Calculated properties

With r²SCAN+rVV10, we obtain for Bi3 Rb1 S5 (space group Pnma, No. 62) (at 300 K) a lattice thermal conductivity of 0.84 W/(m K), an isotopically pure lattice thermal conductivity of 0.84 W/(m K), a lattice thermal conductivity in 100 nm grains of 0.75 W/(m K), a lattice thermal diffusivity of 0.59 mm²/s, an isochoric heat capacity of 1.41 MJ/(m³ K) and a heat capacity weighted anharmonic linewidth percent of frequency of 5.4. Calculations on trivanadium tetrasulfide (V3S4) (space group P63/m, No. 176) (at 300 K) with r²SCAN yield a lattice thermal conductivity of 5.4 W/(m K), an isotopically pure lattice thermal conductivity of 5.4 W/(m K), a lattice thermal conductivity in 100 nm grains of 3.7 W/(m K), a lattice thermal diffusivity of 2.7 mm²/s, an isochoric heat capacity of 1.98 MJ/(m³ K) and a heat capacity weighted anharmonic linewidth percent of frequency of 1.2. Calculations on magnesium tin nitride (MgSnN2) (space group Pna21, No. 33) (at 300 K) with r²SCAN yield a lattice thermal conductivity of 45 W/(m K), an isotopically pure lattice thermal conductivity of 50 W/(m K), a lattice thermal conductivity in 100 nm grains of 13 W/(m K), a lattice thermal diffusivity of 21 mm²/s, an isochoric heat capacity of 2.18 MJ/(m³ K) and a heat capacity weighted anharmonic linewidth percent of frequency of 0.36. Calculations on Mg2 O3 Zn1 (space group Cc, No. 9) (at 300 K) with r²SCAN yield a lattice thermal conductivity (a) of 29 W/(m K), a lattice thermal conductivity (b) of 24 W/(m K) and a lattice thermal conductivity (c) of 31 W/(m K). With r²SCAN+U, we obtain for MgFeCrO4 (space group Imma) (at 300 K) a lattice thermal conductivity of 32 W/(m K), an isotopically pure lattice thermal conductivity of 32 W/(m K), a lattice thermal conductivity in 100 nm grains of 13 W/(m K), a lattice thermal diffusivity of 11 mm²/s, an isochoric heat capacity of 2.88 MJ/(m³ K) and a heat capacity weighted anharmonic linewidth percent of frequency of 0.90. Calculations on cobalt monogermanide (CoGe) (space group Pnma, No. 62) (at 600 K) with r²SCAN yield a lattice thermal conductivity of 7.8 W/(m K), an isotopically pure lattice thermal conductivity of 8.0 W/(m K), a lattice thermal conductivity in 100 nm grains of 6.1 W/(m K), a lattice thermal diffusivity of 2.5 mm²/s, an isochoric heat capacity of 3.10 MJ/(m³ K) and a heat capacity weighted anharmonic linewidth percent of frequency of 1.2. Calculations on Ba2 Mg1 Sb2 (space group Ibam, No. 72) (at 600 K) with r²SCAN+rVV10 yield a lattice thermal conductivity (a) of 0.64 W/(m K), a lattice thermal conductivity (b) of 0.62 W/(m K) and a lattice thermal conductivity (c) of 1.0 W/(m K). With r²SCAN, we obtain for Ca5 O13 V3 (space group P63/m, No. 176) (at 300 K) a lattice thermal conductivity of 1.4 W/(m K), an isotopically pure lattice thermal conductivity of 1.4 W/(m K), a lattice thermal conductivity in 100 nm grains of 1.3 W/(m K), a lattice thermal diffusivity of 0.61 mm²/s, an isochoric heat capacity of 2.29 MJ/(m³ K) and a heat capacity weighted anharmonic linewidth percent of frequency of 5.5.